Computed values

| Formula | Space group | System | Method | Remark | Result |
|---|---|---|---|---|---|
| TaAl3O7 | C2221 | - | HSEsol | - | lowest zone-centre optic mode frequency (negative when imaginary) -277.3 cm⁻¹ |
| β-Ga2O3 | - | - | r2SCAN meta-GGA | - | d_min(Ga–first shell) 1.840 Å; maximum distance from Ga to its first-shell neighbors 2.077 Å |
| AgEuCeSi3 | Fmmm | - | r2SCAN meta-GGA | - | E_form -0.64 eV per atom |
| monoclinic Sc2O3 | - | point defect F_O, 4i position, fractional coordinates 0.03, 0, 0.66 | r2SCAN with HSE06 band edges | further charges may be stable | unpaired electron number in the q = +1 state 0.00; unpaired electron number in the q = 0 state 1 |
| Ta2Ca4O9 | P21/c | vanadium at the Ta position, crystallographic site 4e at (0.17, 0.51, 0.34), synthesis conditions most favoring the defect | r2SCAN with HSE06 band edges | further charges may be stable | defect formation enthalpy with the Fermi energy at midgap 0.84 eV |
| Mg2CaSe3 | Immm | - | r2SCAN meta-GGA | - | elastic tensor component C44 35.0 GPa; elastic tensor component C55 38.6 GPa; elastic tensor component C66 37.8 GPa |
| substitutional Se on Ge or Si sites at the Si0.5Ge0.5/Ge(001) interface | - | at a coverage of 1.55 × 10¹⁴ atoms cm⁻² | HSE06 hybrid DFT | the alloy is an ordered stand-in | relative energy when substituting for Ge in the bulk-like region of Ge (main interface site = 0) 0.18 eV; energy on the Ge site in the first atomic layer of Si0.5Ge0.5 relative to the main interface site 0.00 eV; ΔE (substituting for Ge in Si0.5Ge0.5 atomic layer 2, relative to the main interface site) 0.00 eV; energy at the Ge site in bulk Si0.5Ge0.5 relative to the main interface site -0.04 eV |
| Sr3Fe2O8 | C2/m | (110) surface, ending in half a plane of Sr over Sr and O | r2SCAN meta-GGA | - | γ_surf 0.62 J/m² |
| Bi14O24S | Cm | - | r2SCAN meta-GGA | has imaginary modes | electronic part of the relative permittivity (ε_el) 5.03; n 2.24; n_max − n_min 0.031; R (below E_g) 0.147; electronic polarizability 89.7 Å³ per formula unit; highest longitudinal-optic (LO) polar mode frequency 1116 cm⁻¹ |
| MnHfAs2O8 | I-4m2 | - | r2SCAN+U | - | shear modulus 71.7 GPa; modulus of elasticity 188 GPa; ν 0.31; theoretical density 6.05 g/cm³; bulk modulus 161 GPa; universal elastic anisotropy index 1.0 |
| TaSBr | F-43m | - | r2SCAN meta-GGA | - | net magnetization 0.17 μ_B/atom |
| Na3FeCO7P | P21/m | - | r2SCAN+U | - | bulk/shear modulus ratio 3.80; speed of sound (longitudinal) 5.64 km/s; v_t 2.49 km/s; average sound velocity 2.81 km/s; Debye temperature 369 K; amorphous limit of the lattice thermal conductivity 1.1 W/m-K |
| Ba2SrAlO | P4/mmm | - | r2SCAN+rVV10 | - | interband contribution to ε_2 at 3 eV 5.5; interband contribution to ε_2 at 5 eV 3.3 |
| C16H14N4O5 | P-1 | - | r2SCAN + spin-orbit coupling | - | SOC-corrected r2SCAN band gap 2.74 eV |
| CdK3F7 | Cm | - | r2SCAN meta-GGA | - | nearest-neighbour F–F distance 1.96 Å; Cd–F nearest-neighbor distance 2.14 Å; K–F nearest-neighbor distance 2.57 Å |
| InRu2Pa | Fm-3m | - | HSE06 hybrid DFT | - | theoretical E_gap 0.00 eV |